Simulation summary

- Sr2ZnHfS5 (#36), negative charge carriers (e⁻): HSE06 with spin–orbit coupling Seebeck coefficient α for a doping density of 1e+18/cm³ at 600 K -562 μV K⁻¹, Seebeck coefficient α for a doping density of 1e+19/cm³ at 600 K -364 μV K⁻¹, Seebeck coefficient α for a doping density of 1e+20/cm³ at 600 K -175 μV K⁻¹, Seebeck coefficient α for a doping density of 1e+21/cm³ at 600 K -35 μV K⁻¹